First-principles data

Calculations on InGaAs2 (Fd-3m, no. 227) with PET-OMat-S (machine-learned potential) yield a unit cell volume (64 atoms) of 1383 Å³ and a volume per atom of 21.61 Å³.